Simulation summary

BaPdF6 [R-3m] by r2SCAN+rVV10 → M_tot per f.u. 0.00 μB
LiYCr3O8 [P3m1] by r²SCAN (remark: another spin order may be lower) → M_tot per f.u. 6.01 μB
NaNb3O8 [Ibam] by r²SCAN → M_tot per f.u. 0.00 μB
FrFe2Cl7 [R-3m] by r2SCAN+U (remark: the magnetic order is undecided) → M_tot per f.u. 0.00 μB
Li3Cu3V2O8 [C2/c] by r²SCAN → M_tot per f.u. 0.00 μB
MnZn6Ga6 [C2/m] by MVS (remark: another spin order may be lower) → M_tot per f.u. 3.08 μB
TiVN2 [P4/mmm] by r²SCAN → M_tot per f.u. 0.00 μB
CuZn2AlTe4 [I-42m] by r2SCAN+rVV10 → M_tot per f.u. 0.00 μB
α-TiPd by revPBE → M_tot per f.u. 0.00 μB
AuGeNbO5 [R-3m] by r²SCAN → M_tot per f.u. 0.00 μB
Pt2RuNiSi4 [Pm] by GGA-PBE → M_tot per f.u. 0.25 μB
MnGaTaO5 [C2/c] by r²SCAN → M_tot per f.u. 0.00 μB
PtCo5Al6 [Cmmm] by r²SCAN → M_tot per f.u. 2.28 μB
YFe2B2 [I4/mmm] by r²SCAN (remark: the magnetic order is undecided) → M_tot per f.u. 2.97 μB
CaAu6Ge2 [P6/mmm] by r²SCAN → M_tot per f.u. 0.00 μB
LiZr6TiB16 [P6/mmm] by r²SCAN → M_tot per f.u. 0.00 μB
NaAgMoO4 [Imma] by HSE → M_tot per f.u. 0.00 μB
Zr5Ti7O24 [Pc] by r²SCAN → M_tot per f.u. 0.00 μB
CuAgSn2Zn2Mn2Se8 [C2] by OFR2 (remark: another spin order may be lower) → M_tot per f.u. 8.47 μB
NaLaTa2O7 [I-4m2] by r²SCAN → M_tot per f.u. 0.00 μB
KPbTiCl6 [Cc] by r2SCAN+U+rVV10 → M_tot per f.u. 1.00 μB
Hf3B2N2 [P63/mmc] by r²SCAN → M_tot per f.u. 0.00 μB
PbAu2Se2 [I41/amd] by r2SCAN+rVV10 → M_tot per f.u. 0.00 μB
MgCoO3 [R-3] by WC (remark: other calculations of this phase find no net moment) → M_tot per f.u. 1.0 μB
CsFe3F10 [P4/mmm] by r2SCAN+U → M_tot per f.u. 0.00 μB
CsC4 [Pmma] by r2SCAN+rVV10 → M_tot per f.u. 0.00 μB
LuNiAl4 [Cmcm] by r²SCAN → M_tot per f.u. 0.00 μB
L12 Ni3Pd by r²SCAN → M_tot per f.u. 2.7 μB
Mg8ZnN6 [P63/mcm] by HSE → M_tot per f.u. 0.00 μB
LuPd2Sb [Fm-3m] by GGA-PBE → M_tot per f.u. 0.00 μB
CrZr2VN4 [P63/mmc] by r²SCAN → M_tot per f.u. 1.01 μB
TiCrN2 [R-3m] by GGA-PBEsol → M_tot per f.u. 2.0 μB